Simulation summary

[GGA-PBEsol] Al, at a pressure of 20 GPa: resistivity at 300 K = 1 μΩ cm [experiment: Al (Fm-3m) at ambient pressure: resistivity = 2.655 μΩ cm (293 K, 99.99+% pure)]
[r²SCAN] La2B12H (space group I4/mmm, tetragonal), nonmagnetic calculation: energy of formation = -0.5 eV per atom